First-principles data

1T-SiTe$_2$ was studied in rVV10, where its cell volume V (Z = 1) equals 85.97 Å³ and its volume per atom equals 28.66 Å³.
Within SOGGA, Li2MnCl4 [I-42m] is found to have a cell volume V (Z = 2) of 325.4 Å³.
cubic InAuPdSb [F-43m] was studied in PET-OMat-S (machine-learned potential), where its cell volume V (16 atoms) equals 335.0 Å³.
rhombohedral perovskite HgTiO$_3$ [R3c] was studied in HSE06 hybrid DFT, where its cell volume V (hexagonal axes) equals 343.8 Å³ and its number of atoms in the cell equals 30.
tetragonal MgZn$_2$S$_2$Se [I4mm] was studied in PET-OMAD-S (machine-learned potential), where its cell volume V (Z = 2) equals 220.6 Å³ and its volume per atom equals 18.38 Å³.
Within DFT-LDA, monoclinic Pb$_2$ZnSSe$_2$ [Cm] is found to have a cell volume V of 298.6 Å³, a number of formula units Z of 2 and a volume per atom of 24.88 Å³.
orthorhombic Mo$_3$Rh$_5$ [Cmmm] was studied in r2SCAN meta-GGA, where its cell volume V equals 228.6 Å³ and its number of formula units Z equals 2.
monoclinic NaAsS$_2$ [Cc] was studied in r²SCAN+rVV10, where its cell volume V (Z = 4) equals 367.4 Å³.
tetragonal Cs$_2$Li$_2$TiSe$_4$ [P4$_2$/mcm] was studied in r²SCAN+rVV10, where its cell volume V equals 533.9 Å³, its number of formula units Z equals 2 and its volume per atom equals 29.66 Å³.
Sn3Ge8Pb [P3m1] was studied in MACE-MPA-0 (machine-learned potential), where its cell volume V (Z = 1) equals 331.2 Å³.
hexagonal ordered InSe$_{0.5}$S$_{0.5}$ [P-6m2] was studied in SevenNet-l3i5+D3(BJ) (machine-learned potential), where its cell volume V (8 atoms) equals 224.7 Å³ and its volume per atom equals 28.09 Å³.
trigonal TaNb$_3$Mo$_2$ [P-3m1] was studied in GGA-PBEsol, where its cell volume V equals 99.89 Å³ and its number of formula units Z equals 1.
rhombohedral ThMo$_6$As$_2$S$_6$ [R-3] was studied in r2SCAN meta-GGA, where its cell volume V (hexagonal axes, Z = 3) equals 845.5 Å³.
Within CHGNet 0.3.0 (machine-learned potential), LaPt [Fm-3m] is found to have a cell volume V (Z = 4) of 220.8 Å³.
trigonal RbScSbH [P3m1] was studied in r²SCAN+D3(BJ)-ATM, where its cell volume V (Z = 1) equals 122.6 Å³ and its volume per atom equals 30.65 Å³.
Within GAM, tetragonal CuSbN$_2$ [I-42d] is found to have a cell volume V (Z = 4) of 225.7 Å³.
orthorhombic perovskite BaTiO$_3$ was studied in PBEsol+U (remark: doubtful), where its cell volume V equals 127.7 Å³ and its number of formula units Z equals 2.
monoclinic PbSbO$_2$I [P2$_1$/m] was studied in mBEEF, where its cell volume V (10 atoms) equals 264.6 Å³ and its volume per atom equals 26.46 Å³.
Within GGA-PBEsol, monoclinic InGaO$_3$ [C2/m] is found to have a cell volume V (Z = 4) of 231.6 Å³.
Within r2SCAN meta-GGA, orthorhombic Ni$_6$Sn$_4$InBi [Amm2] is found to have a cell volume V of 417.4 Å³ and a number of formula units Z of 2.
tetragonal DyCoSi$_3$ [I4mm] was studied in r2SCAN meta-GGA, where its cell volume V equals 154.0 Å³ and its number of formula units Z equals 2.
GdScSn [I4/mmm] was studied in GGA-PBEsol, where its cell volume V (Z = 4) equals 312.7 Å³.
Within r²SCAN+D3(BJ), CuAgB2O4 [C2] is found to have a cell volume V of 179.2 Å³, a number of formula units Z of 2 and a volume per atom of 11.20 Å³.
Within PW91, hexagonal Ni$_2$Ge [P6$_3$/mmc] is found to have a cell volume V of 71.87 Å³, a number of atoms in the cell of 6 and a volume per atom of 11.98 Å³.
Within PET-OMat-S+D3(BJ) (machine-learned potential), orthorhombic BaSeS [Cmcm] is found to have a cell volume V of 355.3 Å³ and a number of atoms in the cell of 12.
Within r²SCAN+rVV10, Heusler Fe$_2$TiGa is found to have a cell volume V (Z = 4) of 209.1 Å³.
Within GGA-PBEsol, Pt4Ge [P4/mbm] is found to have a cell volume V (40 atoms) of 600.4 Å³ and a volume per atom of 15.01 Å³.
monoclinic AlGa$_3$TeSe$_2$S [Pm] was studied in rVV10, where its cell volume V equals 213.5 Å³ and its number of formula units Z equals 1.
Within r2SCAN meta-GGA, cubic HfCrRuGa [F-43m] is found to have a cell volume V (16 atoms) of 245.6 Å³.
tetragonal TiIr$_4$Zn$_2$Ge [P4/mmm] was studied in r2SCAN meta-GGA, where its cell volume V (8 atoms) equals 111.0 Å³.
zincblende Si$_{0.5}$Ge$_{0.5}$ was studied in SevenNet-l3i5 (machine-learned potential), where its cell volume V (8 atoms) equals 174.9 Å³.
Within r2SCAN meta-GGA, trigonal Na$_3$Cu$_3$Zn$_2$NiO$_6$ [P31m] is found to have a cell volume V (15 atoms) of 177.9 Å³.